Ta4MoWFe2 [P4/mmm], 1:1 superlattice
functional: TM
remark: doubtful: it includes the strain energy of another functional's geometry
formation energy: -0.12 eV per atom

Th2TiN4 [Cmce]
functional: r2SCAN
formation energy: -1.84 eV per atom